Calculated properties

Task: estimate the DFT (LDA) result for COS (space group R3m) (at 1 GPa).
Answer: minimum optical phonon frequency ω_min at the Γ point (imaginary modes negative) 135.9 cm-1

Task: estimate the HSE12s result for C40 VSi2 (space group P6222) (+2.25% shear strain between [11-20] and [1-100]).
Answer: minimum optical phonon frequency ω_min at the Γ point (imaginary modes negative) 165.7 cm-1

Q: What does DFT-PBEsol give for orthorhombic WPt2 (space group Immm, No. 71) (-1.5% [100] uniaxial strain)?
A: The minimum optical phonon frequency ω_min at the Γ point (imaginary modes negative) is 111.6 cm-1.

Q: What does DFT-PBEsol give for orthorhombic NbMoAgAl5 (space group Pmm2, No. 25)?
A: The minimum optical phonon frequency ω_min at the Γ point (imaginary modes negative) is 110.5 cm-1, the electron-phonon coupling constant λ is 0.183 and the electron MFP at 300 K is 8.074 nm.

Q: What does DFT (r2SCAN) give for tetragonal Ta3NbRe2 (space group P4/mmm, No. 123)?
A: The minimum optical phonon frequency ω_min at the Γ point (imaginary modes negative) is 87.66 cm-1.

Q: What does SevenNet-0 (machine-learned potential) give for Zn3Al (space group C2/m) (+2% biaxial strain in the (010) plane)?
A: The minimum optical phonon frequency ω_min at the Γ point (imaginary modes negative) is 63.93 cm-1.

Task: estimate the DFT-PBEsol result for Ag2CuIn (space group Imm2).
Answer: minimum optical phonon frequency ω_min at the Γ point (imaginary modes negative) 94.72 cm-1, electron-phonon coupling constant λ 0.350 and electron MFP at 300 K 15.75 nm

Q: What does DFT (r2SCAN) give for tetragonal Ta2MoCo (space group P4/mmm, No. 123)?
A: The minimum optical phonon frequency ω_min at the Γ point (imaginary modes negative) is 88.27 cm-1.